Simulation summary

Within r2SCAN, tetragonal CeGdCu₂O₂Te₂ [P4mm] is found to have a modulus of the copper nuclear quadrupole coupling e²Qq/h of 3.26 MHz, a highest ν_NQR(Cu) of 1.70 MHz, a zz component of the O electric-field-gradient tensor in its principal axis system of -0.94 ×10²¹ V/m², an electric field gradient asymmetry η at the oxygen nucleus of 0.33, a modulus of the oxygen nuclear quadrupole coupling e²Qq/h of 0.579 MHz and a highest ν_NQR(O) of 0.170 MHz.

Within r²SCAN+U, monoclinic HfVSi₂O₇ [C2] is found to have a modulus of the vanadium nuclear quadrupole coupling e²Qq/h of 3.33 MHz, a highest ν_NQR(V) of 0.713 MHz, a zz component of the Si electric-field-gradient tensor in its principal axis system of 1.81 ×10²¹ V/m² and an electric field gradient asymmetry η at the silicon nucleus of 0.42.

MgZrTi3S8 [R-3m] was studied in r2SCAN, where its modulus of the zirconium nuclear quadrupole coupling e²Qq/h equals 9.65 MHz, its highest ν_NQR(Zr) equals 2.89 MHz, its zz component of the Ti electric-field-gradient tensor in its principal axis system equals -2.26 ×10²¹ V/m², its electric field gradient asymmetry η at the titanium nucleus equals 0.62, its modulus of the titanium nuclear quadrupole coupling e²Qq/h equals 13.5 MHz and its highest ν_NQR(Ti) equals 2.78 MHz.

rhombohedral BaCa₂Mg₂Sn₂ intermetallic [R3̄m] was studied in r2SCAN, where its modulus of the calcium nuclear quadrupole coupling e²Qq/h equals 0.494 MHz, its highest ν_NQR(Ca) equals 0.106 MHz, its zz component of the Mg electric-field-gradient tensor in its principal axis system equals 0.57 ×10²¹ V/m², its electric field gradient asymmetry η at the magnesium nucleus equals 0.00, its modulus of the magnesium nuclear quadrupole coupling e²Qq/h equals 2.72 MHz and its highest ν_NQR(Mg) equals 0.817 MHz.

trigonal NaBaScCl₆ (sodium barium scandium chloride) [P3̄1c] was studied in r²SCAN+rVV10, where its modulus of the barium nuclear quadrupole coupling e²Qq/h equals 1.11 MHz, its highest ν_NQR(Ba) equals 0.555 MHz, its zz component of the Sc electric-field-gradient tensor in its principal axis system equals -0.21 ×10²¹ V/m², its electric field gradient asymmetry η at the scandium nucleus equals 0.00, its modulus of the scandium nuclear quadrupole coupling e²Qq/h equals 1.11 MHz and its highest ν_NQR(Sc) equals 0.237 MHz.

Within r2SCAN, SrAu2Ge [Cmcm] is found to have a modulus of the germanium nuclear quadrupole coupling e²Qq/h of 27.7 MHz and a highest ν_NQR(Ge) of 4.45 MHz.

BaNi2Ge [Pmmn] was studied in r2SCAN, where its modulus of the nickel nuclear quadrupole coupling e²Qq/h equals 19.2 MHz, its highest ν_NQR(Ni) equals 9.66 MHz, its zz component of the Ge electric-field-gradient tensor in its principal axis system equals 7.96 ×10²¹ V/m², its electric field gradient asymmetry η at the germanium nucleus equals 0.37, its modulus of the germanium nuclear quadrupole coupling e²Qq/h equals 37.7 MHz and its highest ν_NQR(Ge) equals 6.22 MHz.

Within r²SCAN+rVV10, SrCaPCl [P3m1] is found to have a modulus of the calcium nuclear quadrupole coupling e²Qq/h of 0.943 MHz, a highest ν_NQR(Ca) of 0.202 MHz, a zz component of the P electric-field-gradient tensor in its principal axis system of 1.90 ×10²¹ V/m², an electric field gradient asymmetry η at the phosphorus nucleus of 0.00, a zz component of the Cl electric-field-gradient tensor in its principal axis system of 0.72 ×10²¹ V/m² and an electric field gradient asymmetry η at the chlorine nucleus of 0.00.

orthorhombic Hf₂ZrIrAg₂Al₃ [Amm2] was studied in r2SCAN, where its modulus of the zirconium nuclear quadrupole coupling e²Qq/h equals 17.5 MHz, its highest ν_NQR(Zr) equals 5.24 MHz, its zz component of the Ag electric-field-gradient tensor in its principal axis system equals -7.12 ×10²¹ V/m² and its electric field gradient asymmetry η at the silver nucleus equals 0.24.

Within r2SCAN, K2NaPbF8 [P2/m] is found to have a modulus of the sodium nuclear quadrupole coupling e²Qq/h of 3.17 MHz, a highest ν_NQR(Na) of 1.73 MHz, a zz component of the Pb electric-field-gradient tensor in its principal axis system of 26.8 ×10²¹ V/m² and an electric field gradient asymmetry η at the lead nucleus of 0.08.

Within r²SCAN+rVV10, orthorhombic Sr₂MnGaTe₅ (strontium manganese gallium telluride) [Cmc2₁] is found to have a modulus of the gallium nuclear quadrupole coupling e²Qq/h of 10.4 MHz and a highest ν_NQR(Ga) of 5.79 MHz.

Within r2SCAN, tetragonal Sr₂Cu₃O₂Se₂ [I4/mmm] is found to have a modulus of the oxygen nuclear quadrupole coupling e²Qq/h of 6.60 MHz, a highest ν_NQR(O) of 1.93 MHz, a zz component of the Se electric-field-gradient tensor in its principal axis system of 3.78 ×10²¹ V/m² and an electric field gradient asymmetry η at the selenium nucleus of 0.02.

tetragonal ordered Ba₀.₂₅Ca₀.₇₅Mg [P4/mmm] was studied in r2SCAN, where its modulus of the magnesium nuclear quadrupole coupling e²Qq/h equals 1.17 MHz and its highest ν_NQR(Mg) equals 0.320 MHz.

orthorhombic ZrI₂Br [Ama2] was studied in r²SCAN+rVV10, where its modulus of the bromine nuclear quadrupole coupling e²Qq/h equals 79.6 MHz and its highest ν_NQR(Br) equals 42.5 MHz.

Within r²SCAN+rVV10, CsKPH [P3m1] is found to have a modulus of the hydrogen nuclear quadrupole coupling e²Qq/h of 0.118 MHz and a highest ν_NQR(H) of 0.088 MHz.

CdCl2·2H2O [C2/m] was studied in r²SCAN+rVV10, where its modulus of the chlorine nuclear quadrupole coupling e²Qq/h equals 10.4 MHz and its highest ν_NQR(Cl) equals 5.48 MHz.

Fe2Co5SiB2 [P4/mbm] was studied in r2SCAN, where its modulus of the boron nuclear quadrupole coupling e²Qq/h equals 0.317 MHz and its highest ν_NQR(B) equals 0.163 MHz.

Within r2SCAN, trigonal Ba₃SrTa₂O₉ (barium strontium tantalum oxide) [P3̄m1] is found to have a modulus of the tantalum nuclear quadrupole coupling e²Qq/h of 599 MHz and a highest ν_NQR(Ta) of 128 MHz.

tetragonal ZrTa₂Ga₂ intermetallic [P4/mbm] was studied in r2SCAN, where its modulus of the tantalum nuclear quadrupole coupling e²Qq/h equals 666 MHz, its highest ν_NQR(Ta) equals 143 MHz, its zz component of the Ga electric-field-gradient tensor in its principal axis system equals -2.43 ×10²¹ V/m², its electric field gradient asymmetry η at the gallium nucleus equals 0.18, its modulus of the gallium nuclear quadrupole coupling e²Qq/h equals 10.0 MHz and its highest ν_NQR(Ga) equals 5.05 MHz.

hexagonal MgAu₂Al intermetallic [P6₃/mmc] was studied in r2SCAN, where its modulus of the aluminum nuclear quadrupole coupling e²Qq/h equals 16.2 MHz and its highest ν_NQR(Al) equals 4.86 MHz.

Within r2SCAN, monoclinic Ba₂Au₆InGe (barium gold indium germanide) [C2/m] is found to have a modulus of the indium nuclear quadrupole coupling e²Qq/h of 179 MHz, a highest ν_NQR(In) of 29.3 MHz, a zz component of the Ge electric-field-gradient tensor in its principal axis system of -5.28 ×10²¹ V/m², a modulus of the germanium nuclear quadrupole coupling e²Qq/h of 25.0 MHz and a highest ν_NQR(Ge) of 4.12 MHz.

Within r2SCAN, monoclinic PdCuSb₄ (palladium copper antimonide) [P2₁/c] is found to have a modulus of the copper nuclear quadrupole coupling e²Qq/h of 5.28 MHz and a highest ν_NQR(Cu) of 2.67 MHz.

Within r²SCAN+rVV10, tetragonal Na₂BaSnS₄ (sodium barium tin sulfide) [I4̄2m] is found to have a modulus of the barium nuclear quadrupole coupling e²Qq/h of 28.3 MHz, a highest ν_NQR(Ba) of 14.2 MHz, a zz component of the Sn electric-field-gradient tensor in its principal axis system of 1.65 ×10²¹ V/m², an electric field gradient asymmetry η at the tin nucleus of 0.00, a zz component of the S electric-field-gradient tensor in its principal axis system of 13.3 ×10²¹ V/m² and an electric field gradient asymmetry η at the sulfur nucleus of 0.18.

Ca2PdIn [R3m] was studied in r²SCAN+rVV10, where its modulus of the indium nuclear quadrupole coupling e²Qq/h equals 178 MHz and its highest ν_NQR(In) equals 29.7 MHz.

Within r2SCAN, hexagonal HfNiP (hafnium nickel phosphide) [P6₃/mmc] is found to have a modulus of the nickel nuclear quadrupole coupling e²Qq/h of 2.53 MHz, a highest ν_NQR(Ni) of 1.26 MHz, a zz component of the P electric-field-gradient tensor in its principal axis system of 1.68 ×10²¹ V/m² and an electric field gradient asymmetry η at the phosphorus nucleus of 0.00.

Within r2SCAN, orthorhombic RbSr₂SbO₅ [Immm] is found to have a modulus of the strontium nuclear quadrupole coupling e²Qq/h of 37.5 MHz, a highest ν_NQR(Sr) of 6.17 MHz, a zz component of the Sb electric-field-gradient tensor in its principal axis system of 16.5 ×10²¹ V/m², an electric field gradient asymmetry η at the antimony nucleus of 0.36, a modulus of the antimony nuclear quadrupole coupling e²Qq/h of 217 MHz and a highest ν_NQR(Sb) of 63.5 MHz.

LaMgSn [P4/nmm] was studied in r2SCAN, where its modulus of the magnesium nuclear quadrupole coupling e²Qq/h equals 2.65 MHz, its highest ν_NQR(Mg) equals 0.794 MHz, its zz component of the Sn electric-field-gradient tensor in its principal axis system equals 8.04 ×10²¹ V/m² and its electric field gradient asymmetry η at the tin nucleus equals 0.00.

Within r2SCAN, CaIrN [P42/mmc] is found to have a modulus of the nitrogen nuclear quadrupole coupling e²Qq/h of 2.45 MHz and a highest ν_NQR(N) of 1.88 MHz.

Within r²SCAN+rVV10, rhombohedral ordered LiSr₀.₅Ca₀.₅Cl₃ [R3] is found to have a modulus of the calcium nuclear quadrupole coupling e²Qq/h of 0.796 MHz and a highest ν_NQR(Ca) of 0.171 MHz.

trigonal CdRhPuO₆ (cadmium rhodium plutonium oxide) [P3̄1c] was studied in r²SCAN+U, where its modulus of the oxygen nuclear quadrupole coupling e²Qq/h equals 4.77 MHz and its highest ν_NQR(O) equals 1.35 MHz.

rhombohedral NiTi₃S₆ (nickel titanium sulfide) [R3̄] was studied in r2SCAN, where its modulus of the sulfur nuclear quadrupole coupling e²Qq/h equals 6.51 MHz and its highest ν_NQR(S) equals 3.28 MHz.

Rb3NaU3S8 [R-3m] was studied in r²SCAN+rVV10, where its modulus of the sodium nuclear quadrupole coupling e²Qq/h equals 1.09 MHz and its highest ν_NQR(Na) equals 0.546 MHz.